Task: estimate the r2SCAN with HSE06's opening result for SiO$_2$(amorphous)/HfO$_2$(largely crystalline) with a layer of 50% Mg–50% Sr mixed oxide containing 10.9×10¹⁴ cations/cm² (remark: a learned potential made the glass; this method failed its lab check).
Answer: computed energy gap of the slab 4.651 eV

Task: estimate the r2SCAN with HSE06's opening result for a-SiO$_2$/largely crystalline HfO$_2$ with an oxide layer holding 10.9×10¹⁴ Tb cations per cm² (remark: a learned potential made the glass; this method failed its lab check; 4f levels left out).
Answer: computed energy gap of the slab 4.880 eV

Task: estimate the r2SCAN with HSE06's opening result for a-SiO$_2$/largely crystalline HfO$_2$ with a layer of (B,Bi)O$_x$, B:Bi = 50:50 (remark: a learned potential made the glass).
Answer: computed energy gap of the slab 4.520 eV

Task: estimate the r2SCAN with HSE06's opening result for a-SiO$_2$/largely crystalline HfO$_2$ with a layer of (Yb,Sr)O$_x$, Yb:Sr = 75:25 (remark: a learned potential made the glass; 4f levels left out).
Answer: computed energy gap of the slab 4.885 eV